formula	space group	system	functional	result
monazite LaCrO4	-	double counting: fixed, kelvin: 600	PBEsol+DMFT at 600 K with a fixed double counting, paramagnetic	DFT+DMFT mass enhancement factor 2.1; Sommerfeld coefficient γ per formula unit from DMFT 59.3 mJ/(mol K²); maximum persistent local moment μ_loc (one Cartesian component, paramagnetic DMFT) 0.9 Bohr magnetons; largest instantaneous local magnetic moment along one axis from DMFT 1.80 Bohr magnetons
perovskite CaRhO3	Pnma	-	PBEsol+DMFT at 600 K, paramagnetic	DFT+DMFT mass enhancement factor 1.6; Sommerfeld coefficient γ per formula unit from DMFT 27.7 mJ/(mol K²); largest instantaneous local magnetic moment along one axis from DMFT 1.41 Bohr magnetons; maximum persistent local moment μ_loc (one Cartesian component, paramagnetic DMFT) 0.5 Bohr magnetons; band gap of the paramagnetic state from DMFT 0.0 eV
Ruddlesden–Popper Sr4V3O10	-	-	PBEsol+DMFT at 600 K, paramagnetic	DFT+DMFT mass enhancement factor 2.4; Sommerfeld coefficient γ per formula unit from DMFT 61.6 mJ/(mol K²); largest instantaneous local magnetic moment along one axis from DMFT 1.79 Bohr magnetons; maximum persistent local moment μ_loc (one Cartesian component, paramagnetic DMFT) 1.0 Bohr magnetons; band gap of the paramagnetic state from DMFT 0.0 eV
cubic calcium copper rhodium oxide CaCu3Rh4O12	Im-3	-	PBEsol+DMFT at 600 K, paramagnetic	DFT+DMFT mass enhancement factor 1.3; Sommerfeld coefficient γ per formula unit from DMFT 47.1 mJ/(mol K²); largest instantaneous local magnetic moment along one axis from DMFT 1.27 Bohr magnetons; maximum persistent local moment μ_loc (one Cartesian component, paramagnetic DMFT) 0.2 Bohr magnetons; band gap of the paramagnetic state from DMFT 0.0 eV